Computed values

We ran r2SCAN on Lu2Hf3 (space group P2/m, no. 10) (remark: the magnetic order is undecided) and found that its magnetic moment per formula unit is 0.88 μB.
When Nd2SmGa5O12 (space group I41/acd) is calculated with r2SCAN (remark: 4f moments left out), the magnetic moment per formula unit is 0.00 μB.
We ran r2SCAN+rVV10 on Cs2SrCdBiAs (space group Pbam, no. 55) and found that its magnetic moment per formula unit is 0.00 μB.
When cubic VN is calculated with B3LYP (remark: in its own antiferromagnetic order), the magnetic moment per formula unit is 0.00 μB.
When Tl16Hg7WTe16 (space group Cm, no. 8) is calculated with r2SCAN+rVV10, the magnetic moment per formula unit is 0.00 μB.
When MgAsTe2Br (space group R-3m) is calculated with rev-vdW-DF2, the magnetic moment per formula unit is 0.00 μB.
We ran r2SCAN on PtCo4Ni3 (space group Pmm2, no. 25) (remark: another spin order may be lower) and found that its magnetic moment per formula unit is 10.08 μB.
When Li2CaMg2ON2 (space group R-3m, no. 166) is calculated with r2SCAN+rVV10, the magnetic moment per formula unit is 0.00 μB.
We ran HSE06 on ZnAlPSe (space group Pmc21) and found that its magnetic moment per formula unit is 0.00 μB.
We ran r2SCAN on K4CuMg3F12 (space group Im-3m) and found that its magnetic moment per formula unit is 1.0 μB.
When ReSiB (space group I4mm, no. 107) is calculated with r2SCAN, the magnetic moment per formula unit is 0.00 μB.
When LuAu4 (space group I4/m, no. 87) is calculated with PBE, the magnetic moment per formula unit is 0.00 μB.
When LuFe2O4 (space group R-3m, no. 166) is calculated with PBEsol (remark: other calculations of this phase find no net moment), the magnetic moment per formula unit is 9.00 μB.
We ran r2SCAN on HfNi11P (space group C2/m, no. 12) and found that its magnetic moment per formula unit is 3.61 μB.
When In2S3 (space group Cmc2_1, no. 36) is calculated with r2SCAN+rVV10, the magnetic moment per formula unit is 0.00 μB.
When Mo3PdSe8 (space group R-3, no. 148) is calculated with WC (remark: another spin order may be lower), the magnetic moment per formula unit is 3.73 μB.
When Fe2Ga (space group P-3m1) is calculated with HSE06, the magnetic moment per formula unit is 5.34 μB.
When RbTe2 (space group I4/mmm, no. 139) is calculated with r2SCAN+rVV10, the magnetic moment per formula unit is 0.00 μB.
When AlB2-type MnB2 is calculated with r2SCAN+rVV10, the magnetic moment per formula unit is 0.00 μB.
When Li3ScO3 (space group P-31m, no. 162) is calculated with r2SCAN, the magnetic moment per formula unit is 0.00 μB.
When Mn3Sn (space group P4mm, no. 99) is calculated with HSE06 (remark: doubtful), the magnetic moment per formula unit is 0.00 μB.
When ilmenite KSbO3 is calculated with PBE0, the magnetic moment per formula unit is 0.00 μB.
We ran PBE on EuBrCl (space group Pnma, no. 62) and found that its magnetic moment per formula unit is 7.00 μB.
We ran r2SCAN-L on CoPd3 (space group P6_3/mmc, no. 194) and found that its magnetic moment per formula unit is 3.09 μB.